DFT results

We ran DFT-r2SCAN on trigonal Zn4GaAl7 (P3m1) and found that its ω_log (r2SCAN) is 16.9 meV, its clean-limit London penetration depth (r2SCAN) is 24 nm, its ξ0 (clean limit, r2SCAN) is 820 nm, its Fermi-surface variation of the superconducting energy gap Δ calculated with r2SCAN is 27 % and its r2SCAN-calculated λ × mean-squared phonon energy is 281 meV².
When cubic Ti8N7 (Fm-3m) is calculated with DFT-r2SCAN, the ω_log (r2SCAN) is 34.8 meV, the clean-limit London penetration depth (r2SCAN) is 64 nm, the ξ0 (clean limit, r2SCAN) is 12 nm, the Fermi-surface variation of the superconducting energy gap Δ calculated with r2SCAN is 42 % and the r2SCAN-calculated λ × mean-squared phonon energy is 1619 meV².